First-principles data

According to HSE, monoclinic potassium sulfide KS<sub>3</sub> (space group C2) has an electron effective mass of 1.47 m_e.